Zr$_5$CoSb$_3$ (space group P6$_3$/mcm, hexagonal), (10$\bar{1}$0) surface, Sb-terminated, with Zr beneath by DFT (r2SCAN) => outward shift δz of outer Sb atoms with respect to mid-slab 0.14 angstrom
Na$_2$MgSiO$_4$ (space group Pna2$_1$, orthorhombic) by DFT (r2SCAN) => K/G 2.25, speed of longitudinal sound waves 6.86 km/s, v$_t$ 3.62 km/s, v$_m$ 4.05 km/s, characteristic Debye temperature Θ 518 K, κ$_{min}$ 1.4 W/(m·K)
Ga$_{0.633}$Al$_{0.367}$N (space group P6$_3$mc, hexagonal), statistically disordered mixed crystal by hybrid DFT (HSE06) => bandgap calculated with spin–orbit coupling (SOC) 4.00 eV, calculated band gap bowing parameter 0.35 eV
CoNiB (space group Fdd2, orthorhombic) by DFT (r2SCAN) => Ni quadrupolar coupling constant C$_Q$ (absolute value) 4.16 MHz, position of the highest-frequency peak in the nickel NQR spectrum 2.36 MHz, V$_{zz}$(B) 0.42 ×10²¹ V/m², boron electric field gradient (EFG) asymmetry parameter 0.95, B quadrupolar coupling constant C$_Q$ (absolute value) 0.413 MHz, position of the highest-frequency peak in the boron NQR spectrum 0.236 MHz
Ti$_4$IrRh (space group P4/mmm, tetragonal) by hybrid DFT (HSE06) => frequency of the lowest Γ-point optical mode (negative values denote imaginary frequencies) 105.9 cm-1
orthorhombic barium iodide, (001) surface by r2SCAN+rVV10 => E$_{surf}$ 0.33 J/m2
CI$_2$Se$_4$ (space group Pna2$_1$, orthorhombic), pressurized to 4 GPa by DFT (LDA) => effective mass of electrons 0.32 m₀
vanadium dioxide(M1) by r2SCAN+U => volumetric mass density 4.64 g/cm^3, energy relative to competing phases 9 meV atom⁻¹; vs experiment: density 4.65 g/cm³ (monoclinic, X-ray density)